Formula & Symmetry & System & Functional & Smallest direct quasiparticle gap from G0W0 on top of HSE06 [eV] & Excess of the smallest direct quasiparticle bandgap over the fundamental one in one-shot GW from HSE06 [eV] \\
\hline
ZnGaAlTeSe₃ & P1 & start: HSE06 & G0W0@HSE06 & 2.96 & 0.00 \\